Computed values

Crystal & Space group & Theory & Remark & K/μ & Longitudinal sound velocity vL [km/s] & Transverse wave speed cT [km/s] & Debye-averaged speed of sound [km/s] & Debye characteristic temperature [K] & Theoretical minimum κL [W/(m·K)] \\
\hline
tetragonal AgAlSnSe4 & I-4 & r²SCAN+rVV10 & - & 2.23 & 3.32 & 1.76 & 1.97 & 196 & 0.43 \\
Sr3CuAg & C2/m & DFT (r2SCAN) & metallic, and in good metals electrons carry most of the heat & 1.81 & 2.84 & 1.60 & 1.78 & 161 & 0.31 \\
tetragonal Zr4In2N & I41/amd & DFT (r2SCAN) & metallic, and in good metals electrons carry most of the heat & 2.16 & 5.20 & 2.78 & 3.11 & 343 & 0.82 \\
Hf5Ru3 & P4/mmm & DFT (r2SCAN) & metallic, and in good metals electrons carry most of the heat & 1.94 & 4.57 & 2.53 & 2.82 & 320 & 0.78 \\
cubic (H3O)SbF6 & I213 & r²SCAN+rVV10 & - & 2.09 & 3.52 & 1.90 & 2.12 & 283 & 0.82 \\
tetragonal SrMg2SnGe & I4mm & DFT (r2SCAN) & metallic, and in good metals electrons carry most of the heat & 1.62 & 4.47 & 2.60 & 2.88 & 291 & 0.62 \\
LiGaSiO4 & R3 & DFT (r2SCAN) & - & 2.24 & 6.73 & 3.56 & 3.98 & 523 & 1.5 \\
tetragonal Sr2Pt4GaSi3 & P-4m2 & DFT (r2SCAN) & metallic, and in good metals electrons carry most of the heat & 3.43 & 4.19 & 1.92 & 2.16 & 243 & 0.64 \\
K2Cr2O7 & C2/c & DFT (r2SCAN) & - & 2.16 & 3.75 & 2.01 & 2.24 & 264 & 0.68 \\
monoclinic Sc3Ru2Si4 & C2/m & DFT (r2SCAN) & metallic, and in good metals electrons carry most of the heat & 1.82 & 6.82 & 3.84 & 4.28 & 500 & 1.2 \\
orthorhombic Ca5MgCu2 & Immm & DFT (r2SCAN) & metallic, and in good metals electrons carry most of the heat & 2.44 & 4.08 & 2.10 & 2.35 & 223 & 0.47 \\
cubic Mg3Ni2Zn & Fd-3m & DFT (r2SCAN) & metallic, and in good metals electrons carry most of the heat & 2.01 & 5.46 & 2.99 & 3.33 & 398 & 1.0 \\
langbeinite-type Cs2Ni2Mo3O12 & - & r²SCAN+U & - & 1.55 & 4.50 & 2.65 & 2.94 & 344 & 0.84 \\
orthorhombic La4Ir3Pd & Pmm2 & DFT (r2SCAN) & metallic, and in good metals electrons carry most of the heat & 4.10 & 3.36 & 1.44 & 1.63 & 167 & 0.41 \\
orthorhombic Mg5Zn & Pmma & DFT (r2SCAN) & metallic, and in good metals electrons carry most of the heat & 2.09 & 5.36 & 2.90 & 3.23 & 349 & 0.82 \\
C11H12ClFN2O2 & P-1 & r²SCAN+rVV10 & - & 2.07 & 3.78 & 2.05 & 2.28 & 323 & 0.99 \\
ReB2-type WB2 & P63/mmc & DFT (r2SCAN) & metallic, and in good metals electrons carry most of the heat & 1.18 & 7.60 & 4.80 & 5.28 & 742 & 2.1 \\
CaLa2YRh & P4/mmm & DFT (r2SCAN) & metallic, and in good metals electrons carry most of the heat & 2.71 & 3.67 & 1.83 & 2.05 & 185 & 0.38 \\
hexagonal SrGaPO & P63mc & DFT (r2SCAN) & - & 1.73 & 5.46 & 3.12 & 3.47 & 383 & 0.90 \\
hexagonal AmCl3 & P63/m & DFT (r2SCAN) & - & 1.92 & 3.39 & 1.88 & 2.09 & 212 & 0.46 \\
CaNi4Al8 & I4/mmm & DFT (r2SCAN) & metallic, and in good metals electrons carry most of the heat & 1.41 & 7.47 & 4.51 & 4.99 & 613 & 1.6 \\
C8H18N2O12Se2V2 & P-1 & r²SCAN+U+rVV10 & - & 2.93 & 3.96 & 1.92 & 2.15 & 298 & 0.94 \\
triclinic C10H6CrO5 & P-1 & r²SCAN+rVV10 & - & 2.84 & 3.19 & 1.56 & 1.76 & 238 & 0.73 \\
monoclinic Ba2Mn2PO3F7 & P21/c & r²SCAN+U & - & 2.46 & 4.47 & 2.29 & 2.57 & 311 & 0.83 \\